Within DFT (PBEsol), ZrCuSn (P-6m2) is found to have a conventional cell volume (6 atoms) of 110.1 Å³ and a volume per atom of 18.35 Å³.
Li2CeNdO2Te2 (P4mm) was studied in r2SCAN meta-GGA, where its unit cell volume (Z = 1) equals 168.3 Å³.
Within HSE06 hybrid DFT, GaAlSe3 (Cc) is found to have a volume of the unit cell (20 atoms) of 506.3 Å³ and a volume per atom of 25.32 Å³.
Li5PuO5 (C2/m) was studied in r2SCAN meta-GGA, where its conventional cell volume (Z = 2) equals 239.8 Å³.
Within MACE-MPA-0 (machine-learned potential), PbHg2MgTe4 (I-4) is found to have a cell volume of 631.9 Å³ and a number of formula units Z of 2.
Within r2SCAN meta-GGA, ordered Ta0.8Nb0.2C (R-3m) is found to have a cell volume V (hexagonal axes) of 334.2 Å³, a number of atoms in the cell of 30 and a volume per atom of 11.14 Å³.
PbPtBr6 (R-3) was studied in r2SCAN+rVV10, where its unit cell volume (hexagonal axes) equals 708.5 Å³ and its number of formula units Z equals 3.
LaYO2 (R-3m) was studied in r2SCAN meta-GGA, where its unit cell volume (hexagonal axes, 12 atoms) equals 252.4 Å³.